Simulation summary

CNH6F (space group R3m, #160) by LDA => unit cell volume (hexagonal axes, Z = 3) 206.6 Å³
CsO3I (space group R3m, #160) by GGA-PBEsol => conventional cell volume (hexagonal axes) 294.1 Å³, number of formula units Z 3
GaAl2P3 (space group P31m, #157) by HSE06 => unit-cell volume (Z = 2) 246.0 Å³, volume per atom 20.50 Å³
CaTaNO2 (space group Imma, #74) by SevenNet-0 (machine-learned potential) => unit-cell volume 261.7 Å³, number of atoms in the cell 20, volume per atom 13.09 Å³